{"formula": "ordered Ga0.25Al0.75P0.25Sb0.75", "sg": "Pm, no. 6", "xc": "PBEsol", "cell volume (8 atoms) [Å³]": 213.4, "volume per atom [Å³]": 26.68}
{"formula": "GaLa3Si3", "sg": "Imm2, no. 44", "xc": "r²SCAN", "cell volume V [Å³]": 343.4, "number of atoms in the cell": 14, "volume per atom [Å³]": 24.53}
{"formula": "Heusler TiCo2Si", "xc": "PBEsol", "unit cell volume [Å³]": 183.5, "number of atoms in the cell": 16}
{"formula": "CuLuTe2", "sg": "P3m1, no. 156", "xc": "r²SCANh", "conventional cell volume [Å³]": 109.9, "number of formula units Z": 1, "volume per atom [Å³]": 27.47}
{"formula": "Ag2YBS4", "sg": "I-42m, no. 121", "xc": "r²SCAN", "cell volume V (Z = 2) [Å³]": 301.6}
{"formula": "barium magnesium niobate", "sg": "P-3m1, no. 164", "xc": "PBE", "cell volume (Z = 1) [Å³]": 209.9}
{"formula": "tungsten aluminum boride", "sg": "Cmcm, no. 63", "xc": "PBEsol", "conventional cell volume (12 atoms) [Å³]": 137.8, "volume per atom [Å³]": 11.48}
{"formula": "BeRe2", "sg": "P63/mmc, no. 194", "xc": "r²SCAN", "unit cell volume [Å³]": 78.12, "number of formula units Z": 2}
{"formula": "hcp iron", "xc": "EAM (force field)", "cell volume (2 atoms) [Å³]": 24.66, "volume per atom [Å³]": 12.33}
{"formula": "K2NiH4", "sg": "I4/mmm", "xc": "r²SCAN", "cell volume [Å³]": 240.2, "number of atoms in the cell": 14}
{"formula": "Ac2Pm2AsS2F2", "sg": "R-3m, no. 166", "xc": "r²SCAN+rVV10", "unit-cell volume (hexagonal axes, 27 atoms) [Å³]": 632.9}
{"formula": "VMo2WTe8", "sg": "Pm, no. 6", "xc": "r²SCAN+D3(BJ)", "unit-cell volume [Å³]": 299.5, "number of formula units Z": 1, "volume per atom [Å³]": 24.96}